| compound | space group | case | functional | remark | result |
|---|---|---|---|---|---|
| beta-manganous sulfide | F-43m, No. 216 | - | r²SCAN+D3 | - | TO phonon at Γ 295 cm⁻¹ |
| RbAg3ZrS4 | P-43m | - | r²SCAN+rVV10 | - | calculated band gap 1.61 eV |
| orthorhombic YMoO3 | Pnma, No. 62 | at T = 300 K | r²SCAN+U | - | lattice thermal conductivity within one 100 nm grain (a) 1.9 W/(m K); lattice thermal conductivity within one 100 nm grain (b) 1.8 W/(m K); lattice thermal conductivity within one 100 nm grain (c) 1.6 W/(m K) |
| PbN3Br | Pnma | - | HISS | - | calculated band gap 3.84 eV |
| orthorhombic CaB2S4 | Pbcn, No. 60 | at T = 300 K | r2SCAN | - | median speed (heat carriers along the worst direction) 1.9 km/s |
| SmNiO3 | Pm-3m | started as P4/mmm | SCAN | - | calculated band gap 0.00 eV |
| CrRh4 | I4/mmm | - | PBEsol | - | lowest optical phonon at the zone centre (negative if imaginary) 108.9 cm⁻¹ |
| monoclinic KC2O2N7 | P2_1/c, No. 14 | - | r2SCAN | - | volume 14.1 Å³ per atom |
| CrCl2 | Pnnm | - | r²SCANh | in its own antiferromagnetic order | net moment 0.00 μB per atom |
| triclinic LiHgSi3B3O12 | P-1, No. 2 | - | HSE06 | - | calculated band gap 5.25 eV |
| hexagonal Nd5Bi3 | P6_3/mcm, No. 193 | - | r²SCAN+rVV10 | - | mean Bader charge (Nd) 1.03 e; mean Bader charge (Bi) -1.71 e |
| BiCdO2Cl | P21/m | on the r2SCAN+rVV10 structure | TASK | - | calculated least direct gap 4.61 eV |
| SrYNi2As2 | P-3m1 | - | r2SCAN | metallic, and in good metals electrons carry most of the heat | bulk over shear modulus 1.91; longitudinal sound speed 5.03 km/s; transverse sound speed 2.79 km/s; mean sound speed 3.11 km/s; Debye temperature 342 K; minimum lattice thermal conductivity 0.81 W/(m K) |
| elemental silicon | - | As_Si–P_Si | r2SCAN | - | transition level above valence band (+2/+1) 0.17 eV; transition level above valence band (+1/0) 0.50 eV |
| orthorhombic ScTi2 | Cmcm, No. 63 | - | r2SCAN | - | bulk modulus 82 GPa |
| Sr6AlRu2O12 | C2/m | - | r2SCAN | - | log moment slope with log volume 0.11; hydrostatic bulk modulus 135 GPa |
| orthorhombic CoFe5 | Amm2, No. 38 | - | HSE06 | doubtful: it includes the strain energy of another functional's geometry | energy of formation 0.53 eV per atom |
| hexagonal NaHg2O2I | P6_222, No. 180 | - | r2SCAN | - | bulk modulus 38 GPa |
| monoclinic Ba2Mn(OH)6 | P2_1/c, No. 14 | - | r²SCAN+U and HSE06 | - | highest polar longitudinal frequency 3724 cm-1 |
| monoclinic In5Te6 | C2/m, No. 12 | - | MACE-MPA-0 (machine-learned potential) | - | shear modulus (Hill average) 16.22 GPa; Young's modulus (Hill average) 41.03 GPa; Poisson's ratio (Hill average) 0.265; longitudinal speed of sound in a polycrystal 2.826 km/s; transverse speed of sound in a polycrystal 1.598 km/s; elastic Debye temperature 166.9 K |
| BaZn2O3 | Immm | O vacancy, site 4j at 0.5 0 0.21, in the growth that favours it most | r²SCAN with HSE06 band edges | further charges may be stable | formation energy with Fermi level at valence band top (charge +2) -3.38 eV; formation energy with Fermi level at valence band top (charge +1) -0.82 eV; formation energy with Fermi level at valence band top (charge 0) 1.45 eV |
| cubic HfTiF6 | Fm-3m, No. 225 | - | LDA | - | net moment 0.25 μB per atom |
| tetragonal Be2CuInS4 | I-42m, No. 121 | - | PET-MAD-S 1.6 (machine-learned potential) | - | volume 17.5 Å³ per atom |
| hexagonal CeHBr2 | P6_3/mmc, No. 194 | - | r²SCAN+rVV10 | - | energy above hull 0.0 meV/atom; cohesive energy 4.15 eV/atom; density 5.08 g/cm³ |
| monoclinic CaAlTaO5 | P2_1/c, No. 14 | - | r2SCAN | - | electrons per atom (filled shells, Al 3p) 0.7; band centre from the valence band top (filled shells, Al 3p) -3.07 eV; electrons per atom (filled shells, Ta 5d) 2.3; band centre from the valence band top (filled shells, Ta 5d) -3.57 eV; electrons per atom (filled shells, O 2p) 5.1; band centre from the valence band top (filled shells, O 2p) -2.04 eV |
| VMoMnGe | F-43m | - | SCAN | not the ground state; doubtful | volume 13.6 Å³ per atom |
| orthorhombic CsCuRhF6 | Imma, No. 74 | - | r2SCAN | - | nearest neighbours (Cu–F) 1.88 Å; nearest neighbours (Rh–F) 1.97 Å; nearest neighbours (Cs–F) 3.06 Å |
| rhombohedral MgNiO3 | R-3, No. 148 | - | GW (G0W0@r²SCAN) | - | calculated least direct gap 2.63 eV; quasiparticle weight at valence top 0.67; quasiparticle weight at conduction bottom 0.67 |
| hexagonal Ba3V2S7 | P6_3, No. 173 | - | r²SCAN+rVV10 | - | magnetisation 0.073 T |
| chalcopyrite MgSiAs2 | I-42d | - | r2SCAN | without LO-TO splitting | top optical phonon 393 cm⁻¹ |
| orthorhombic EuAuGe | Imm2, No. 44 | - | r2SCAN | - | colour CIELAB (L*) 75; colour CIELAB (a*) -2; colour CIELAB (b*) -1; colour CIELAB (C*) 2 |
| orthorhombic LuOsB2 | Pnma, No. 62 | - | r2SCAN | - | colour CIELAB (L*) 75; colour CIELAB (a*) 2; colour CIELAB (b*) 2; colour CIELAB (C*) 3 |